Simulation summary

johannsenite (CaMnSi2O6) / r²SCAN+U shifted to the HSE06 gap / refractive index n (λ → ∞) 1.71 / ion-clamped dielectric constant 2.91 / index of refraction at 589 nm 1.72 / long-wavelength birefringence 0.036 / birefringence at 589 nm 0.037 / Abbe number 62 [lab value: refractive index = 1.71 (johannsenite, at 589 nm, least principal value)]
MgSeO4 [Cmcm] / r²SCAN shifted to the HSE06 gap / refractive index n (λ → ∞) 1.71 / ion-clamped dielectric constant 2.92 / index of refraction at 589 nm 1.73 / long-wavelength birefringence 0.032 / birefringence at 589 nm 0.033 / Abbe number 56
Rb2NaTl3Cl6 [C2/m] / r²SCAN+rVV10 shifted to the HSE06 gap / refractive index n (λ → ∞) 1.82 / ion-clamped dielectric constant 3.32 / index of refraction at 589 nm 1.87 / long-wavelength birefringence 0.007 / birefringence at 589 nm 0.008 / Abbe number 26
C15H11ClO4 [P2_1] / r²SCAN+rVV10 shifted to the HSE06 gap / refractive index n (λ → ∞) 1.81 / ion-clamped dielectric constant 3.27 / index of refraction at 589 nm 1.87 / long-wavelength birefringence 0.363 / birefringence at 589 nm 0.430 / Abbe number 17
Cs3KNa2As2 [P3m1] / r²SCAN+rVV10 shifted to the HSE06 gap / refractive index n (λ → ∞) 2.62 / ion-clamped dielectric constant 6.88 / index of refraction at 589 nm 3.16 / long-wavelength birefringence 0.068 / birefringence at 589 nm 0.033 / threshold energy for direct absorption of 1 per micrometer 1.17 eV
α-ZnCl2 / r²SCAN+rVV10 shifted to the HSE06 gap / refractive index n (λ → ∞) 1.76 / ion-clamped dielectric constant 3.08 / index of refraction at 589 nm 1.78 / long-wavelength birefringence 0.001 / birefringence at 589 nm 0.001 / Abbe number 43 [lab value: refractive index = 1.687 (α, at 589 nm, lower of two principal indices)]
Co2(TeO3)Cl2 [P2_1/m] / r²SCAN+U+rVV10 shifted to the HSE06 gap / refractive index n (λ → ∞) 2.00 / ion-clamped dielectric constant 4.00 / index of refraction at 589 nm 2.05 / long-wavelength birefringence 0.131 / birefringence at 589 nm 0.148 / Abbe number 27
Pb3Si2B6O16 [P-1] / r²SCAN shifted to the HSE06 gap / refractive index n (λ → ∞) 1.86 / ion-clamped dielectric constant 3.48 / index of refraction at 589 nm 1.89 / long-wavelength birefringence 0.030 / birefringence at 589 nm 0.032 / Abbe number 41
Li5CoCl8 [Cmmm] / r²SCAN+U shifted to the HSE06 gap / refractive index n (λ → ∞) 1.83 / ion-clamped dielectric constant 3.34 / index of refraction at 589 nm 1.88 / long-wavelength birefringence 0.012 / birefringence at 589 nm 0.016 / Abbe number 18
Gd4Au2O9 [Pbcn] / r²SCAN shifted to the HSE06 gap / refractive index n (λ → ∞) 2.20 / ion-clamped dielectric constant 4.84 / index of refraction at 589 nm 2.27 / long-wavelength birefringence 0.212 / birefringence at 589 nm 0.249 / Abbe number 24
KAm2NbO6 [C2/m] / r²SCAN shifted to the HSE06 gap / refractive index n (λ → ∞) 2.02 / ion-clamped dielectric constant 4.07 / index of refraction at 589 nm 2.07 / long-wavelength birefringence 0.021 / birefringence at 589 nm 0.025 / Abbe number 22
LiSr2CuAs2 [P-6m2] / r²SCAN shifted to the HSE06 gap / refractive index n (λ → ∞) 3.01 / ion-clamped dielectric constant 9.07 / index of refraction at 589 nm 3.46 / long-wavelength birefringence 0.189 / birefringence at 589 nm 0.024 / threshold energy for direct absorption of 1 per micrometer 1.28 eV
C19H11NO2RuS [P-1] / r²SCAN+rVV10 shifted to the HSE06 gap / refractive index n (λ → ∞) 2.01 / ion-clamped dielectric constant 4.02 / index of refraction at 589 nm 2.11 / long-wavelength birefringence 0.396 / birefringence at 589 nm 0.473 / Abbe number 12
RbKCu4P2 [I-4m2] / r²SCAN+rVV10 shifted to the HSE06 gap / refractive index n (λ → ∞) 2.92 / ion-clamped dielectric constant 8.51 / index of refraction at 589 nm 3.81 / long-wavelength birefringence 0.250 / birefringence at 589 nm 0.255 / threshold energy for direct absorption of 1 per micrometer 1.45 eV
C6H12Li2O12S2 [P-1] / r²SCAN+rVV10 shifted to the HSE06 gap / refractive index n (λ → ∞) 1.69 / ion-clamped dielectric constant 2.85 / index of refraction at 589 nm 1.72 / long-wavelength birefringence 0.230 / birefringence at 589 nm 0.261 / Abbe number 27
BaBiAlS4 [P21/m] / r²SCAN shifted to the HSE06 gap+SOC / refractive index n (λ → ∞) 2.61 / ion-clamped dielectric constant 6.80 / index of refraction at 589 nm 2.94 / long-wavelength birefringence 0.130 / birefringence at 589 nm 0.090 / threshold energy for direct absorption of 1 per micrometer 2.43 eV